Simulation summary

With SevenNet-0 (machine-learned potential), we obtain for NbFe2B4 (Immm) a unit cell volume (14 atoms) of 123.5 Å³.